DFT results

Formula  Space group  Case  Functional  Remark  Surface energy [J/m²]
orthorhombic CrRu3O8(100)  Cmmm  -  DFT-r2SCAN  -  1.10
CaPd9Hg2  R-3m  (01-12) surface  DFT-r2SCAN  -  1.12
monoclinic InGa3O6(20-1)  Cm  -  DFT-r2SCAN  -  0.90
Sr2ZnAl7  P-4m2  (100) surface  DFT-r2SCAN  -  0.91
orthorhombic palladium monosilicide(011)  -  -  DFT-r2SCAN  -  1.18
BiBO3  R-3c  (10-14) surface  r2SCAN+rVV10  -  0.31
hexagonal Mg5Ti3O8(10-10)  P-6m2  -  DFT-r2SCAN  may be polar  1.52
hexagonal Ta3CoB5(30-34)  P-62c  without spin polarization  DFT-r2SCAN  -  2.95
tetragonal MgHgCd2Se4(102)  I-42m  -  r2SCAN+rVV10  -  0.47
orthorhombic AgPtAsS2(010)  Cmc2_1  -  r2SCAN+rVV10  -  0.75
orthorhombic Au4Pb3(021)  Cmcm  -  DFT-r2SCAN  -  0.52
monoclinic WGeAs(010)  C2/m  thickness t = 4.9 Å  DFT-r2SCAN  -  1.71